Computed values

| crystal | symmetry | theory | result |
|---|---|---|---|
| La5NiBi3 | P-62m | r2SCAN meta-GGA | conventional cell volume 563.4 Å³; number of formula units Z 2 |
| HfNbS4 | P-4m2 | DFT (PBEsol) | unit cell volume 112.5 Å³; number of atoms in the cell 6 |
| LiGaH | R-3m | MACE-MPA-0 (machine-learned potential) | volume of the unit cell (hexagonal axes, Z = 6) 247.5 Å³ |
| Hf2O | Pnnm | r2SCAN meta-GGA | cell volume (Z = 2) 91.44 Å³; volume per atom 15.24 Å³ |
| B19 TiPt | Pmma | DFT (PBE) | unit cell volume 62.76 Å³; number of atoms in the cell 4 |
| NaZnCoH6 | P312 | r2SCAN meta-GGA | cell volume (Z = 1) 81.54 Å³ |
| Hf3Fe3Pb2Ge | P-6 | DFT (PBEsol) | conventional cell volume (Z = 1) 156.8 Å³ |
| CsAtF2 | R-3m | r2SCAN meta-GGA | volume of the conventional unit cell (hexagonal axes, Z = 3) 407.5 Å³; volume per atom 33.96 Å³ |
| Cd2PbP2 | P-4m2 | PET-MAD-S 1.6 (machine-learned potential) | unit cell volume (Z = 1) 116.5 Å³ |
| SnGeSi2O8 | Pm | PET-OMAD-S (machine-learned potential) | volume of the conventional unit cell 111.2 Å³; number of atoms in the cell 12 |
| In2BiSbTe4 | C2/m | PET-OMat-S (machine-learned potential) | cell volume V 546.7 Å³; number of formula units Z 2 |
| MnFe2As | Cmcm | r2SCAN meta-GGA | volume of the conventional unit cell (16 atoms) 226.2 Å³ |
| SrZnNBr | R-3m | PET-MAD-S 1.6+D3(BJ) (machine-learned potential) | cell volume V (hexagonal axes) 444.9 Å³; number of formula units Z 6 |
| HfTiCrIr | I4/mmm | optPBE-vdW | conventional cell volume (Z = 4) 253.5 Å³ |
| Rb2Te3 | Pnma | r2SCAN meta-GGA | unit cell volume (20 atoms) 837.6 Å³; volume per atom 41.88 Å³ |
| IrGa3 | P63/mmc | r2SCAN meta-GGA | volume of the conventional unit cell (8 atoms) 126.9 Å³ |
| Cd7HgSe6Te2 | Amm2 | DFT (PBEsol) | unit cell volume 948.0 Å³; number of atoms in the cell 32 |
| CuGe2As3 | Cm | DFT (PBEsol) | unit-cell volume (12 atoms) 262.4 Å³; volume per atom 21.87 Å³ |
| Ti4MnInGa2 | P4/mmm | r2SCAN meta-GGA | unit-cell volume 133.2 Å³; number of atoms in the cell 8; volume per atom 16.65 Å³ |
| hexagonal close-packed Pt | - | DFT (PBE) | cell volume V 31.37 Å³; number of atoms in the cell 2 |
| monoclinic Cu2GeS3 | Cc | SevenNet-0 (machine-learned potential) | unit cell volume 450.7 Å³; number of formula units Z 4 |
| Mg2SiGeP3Bi | P1 | r2SCAN+SOC | volume of the unit cell 191.2 Å³; number of atoms in the cell 8 |
| Na2TeI6 | R-3 | HSE06+D3 | unit cell volume (hexagonal axes) 1077 Å³; number of formula units Z 3 |
| GaAlBAs3 | Imm2 | HSE06 hybrid DFT | unit cell volume (Z = 2) 234.6 Å³; volume per atom 19.55 Å³ |